When SnPb4S2Te3 [Cm] is calculated with r²SCAN, the min. optical phonon freq. at Γ (imag. as negative) is 27.99 cm^-1.

We ran r²SCAN on Ba4MgS5 [R-3m] and found that its min. optical phonon freq. at Γ (imag. as negative) is 44.48 cm^-1, its direction-averaged optical dielectric constant is 4.680, its long-wavelength index of refraction (isotropic average) is 2.163 and its optical birefringence (extraordinary minus ordinary) is 0.006.